Ba₆SbAsCl₂Br₄ (I4/mmm, No. 139) | DFT-PBEsol | unit cell volume (28 atoms): 1125 Å³
PbSiGe₂ (R3m, No. 160) | DFT-PBE | unit cell volume (hexagonal axes): 327.9 Å³ | number of atoms in the cell: 12 | volume per atom: 27.33 Å³
KBeCl₂F (Pnma, No. 62) | DFT-r2SCAN | unit cell volume: 493.2 Å³ | number of atoms in the cell: 20 | volume per atom: 24.66 Å³
L10 FePt (P4/mmm) | DFT-PBEsol | unit cell volume: 26.82 Å³ | number of formula units Z: 1
Ca₄RuO₆ (R3̄c, No. 167) | DFT-r2SCAN | unit cell volume (hexagonal axes, Z = 6): 838.2 Å³
CeIr₃B₂ (P6/mmm, No. 191) | DFT-PBEsol | unit cell volume: 80.30 Å³ | number of atoms in the cell: 6 | volume per atom: 13.38 Å³
CaMg2NSb (P4/mmm) | DFT-HSE06 | unit cell volume (Z = 1): 92.61 Å³ | volume per atom: 18.52 Å³
ZrTiSiGe (Pm, No. 6) | RPBE | unit cell volume: 140.1 Å³ | number of formula units Z: 2
Ba₃Y (Pmm2, No. 25) | DFT-HSE06 | unit cell volume: 214.0 Å³ | number of atoms in the cell: 4
ScTi₃N₄ (R3̄m, No. 166) | DFT-r2SCAN | unit cell volume (hexagonal axes, 24 atoms): 237.1 Å³
ordered Cd₀.₁₂₅Zn₀.₈₇₅Se (F4̄3m, No. 216) | DFT-HSE06 | unit cell volume: 1526 Å³ | number of atoms in the cell: 64
CdAlGaSe₃Te (P1, No. 1) | DFT-PBEsol | unit cell volume: 188.5 Å³ | number of atoms in the cell: 7
Ag₂KInF₆ (Fm3̄m, No. 225) | DFT-r2SCAN | unit cell volume (Z = 4): 703.2 Å³
AlGaNP (Pm, No. 6) | PET-OMat-S (machine-learned potential) | unit cell volume: 376.9 Å³ | number of atoms in the cell: 24
Ca₂Mg₂Ag₃Au₅In₄ (Cm, No. 8) | DFT-r2SCAN | unit cell volume (32 atoms): 655.9 Å³
KNa2RhF6 (P21/c) | DFT-r2SCAN | unit cell volume (20 atoms): 287.4 Å³
Rh₂PdSi₂ (P4/mbm, No. 127) | DFT-r2SCAN | unit cell volume (Z = 2): 133.5 Å³
CaMg₂Cu₃ (P6₃/mmc, No. 194) | DFT-r2SCAN | unit cell volume: 215.5 Å³ | number of atoms in the cell: 12
CuO (Fm-3m) | DFT-PBEsol | unit cell volume: 73.49 Å³ | number of atoms in the cell: 8
Al₆As₅Sb (P3m1, No. 156) | GFN1-xTB (tight binding) | unit cell volume: 267.1 Å³ | number of formula units Z: 1
cotunnite-type CaH2 (Pnma) | DFT-r2SCAN | unit cell volume: 141.5 Å³ | number of atoms in the cell: 12
Hg₂SeTe (I4̄2d, No. 122) | DFT-PBEsol (remark: doubtful: two programs disagree under PBEsol) | unit cell volume: 504.8 Å³ | number of formula units Z: 4 | volume per atom: 31.55 Å³
Rb₃AgAu₂C₆N₆ (P1̄, No. 2) | DFT-PBE | unit cell volume: 492.4 Å³ | number of atoms in the cell: 18
antifluorite Li₂Se | DFT-r2SCAN | unit cell volume (12 atoms): 216.8 Å³ | volume per atom: 18.06 Å³